DFT results

Compound, Symmetry, Case, Theory, Result
Ni₂RhAl, P4/mmm, in the Pt₂RhAl lattice, hybrid DFT (HSE06), wavenumber of the lowest-lying optical phonon at the Brillouin zone centre (negative if imaginary) 134.8 1/cm
In₃Al₂N₂P₃, R3m, +2.4% uniaxial strain parallel to [11̄00], DFT (r2SCAN), wavenumber of the lowest-lying optical phonon at the Brillouin zone centre (negative if imaginary) 42.79 1/cm
titanium orthosilicate, I4₁/a, -, DFT (r2SCAN), wavenumber of the lowest-lying optical phonon at the Brillouin zone centre (negative if imaginary) 223.3 1/cm; one-third of the trace of the high-frequency dielectric tensor 5.606; directionally averaged long-wavelength refractive index 2.368; optical birefringence (extraordinary minus ordinary) -0.040
Al₄NAs₂Sb, I4̄, -, PET-OMAD-S (machine-learned potential), wavenumber of the lowest-lying optical phonon at the Brillouin zone centre (negative if imaginary) 98.42 1/cm
HfFeNiSi₂, I4̄m2, -2.4% uniaxial strain parallel to [001], DFT-PBEsol, wavenumber of the lowest-lying optical phonon at the Brillouin zone centre (negative if imaginary) 136.5 1/cm
Sc3CuO, Pm-3m, -, vdW-DF-C09, wavenumber of the lowest-lying optical phonon at the Brillouin zone centre (negative if imaginary) 117.1 1/cm
ZnCo₂Ga, Fm3̄m, -, HISS, wavenumber of the lowest-lying optical phonon at the Brillouin zone centre (negative if imaginary) 231.3 1/cm
Be4ZrTi, Immm, "+1% biaxial strain in the (001) plane, other dimensions held", PET-MAD-S 1.6 (machine-learned potential), wavenumber of the lowest-lying optical phonon at the Brillouin zone centre (negative if imaginary) -48.41 1/cm